Simulation summary

DSH predicts that Cs2MgCdAs2 in P-4m2 has a calculated band gap of 1.58 eV.
HSE06+D3(BJ) predicts that SOBr2 in P21/m has a calculated smallest direct gap of 3.611 eV.
r²SCAN+rVV10 predicts that RbAgCu2Cl4 in I222 has a field gradient Vzz (Rb) of 1.62 ×10²¹ V/m², a field gradient's asymmetry (Rb) of 0.19, a quadrupole coupling size (Rb) of 5.24 MHz, a highest NQR line (Rb) of 2.64 MHz, a field gradient Vzz (Ag) of -2.82 ×10²¹ V/m² and a field gradient's asymmetry (Ag) of 0.39.
MACE-MPA-0 (machine-learned potential) gives a neutral Mg-on-Pd antisite defect (5-fold site) in Sr2MgPd3Ge4 in P-4m2 (pure-element reservoirs, 30-atom supercell) a defect formation energy of 1.03 eV.